DFT results

Crystal & Space group & Functional & Result \\
\hline
monoclinic Ag2Sb2MnTe6 & C2/m, #12 & MACE-MPA-0 (machine-learned potential) & cell volume (Z = 2) 649.6 Å³; volume per atom 29.53 Å³ \\
tetragonal Ga5N4P & I-4m2, #119 & DFT (r2SCAN) & cell volume 258.5 Å³; number of atoms in the cell 20 \\
Li2ZnSnS4 & Pc & DFT (r2SCAN) & cell volume 342.9 Å³; number of atoms in the cell 16 \\
cubic Hg3BeTe4 & P-43m, #215 & hybrid DFT (HSE06) & cell volume (8 atoms) 252.5 Å³; volume per atom 31.56 Å³ \\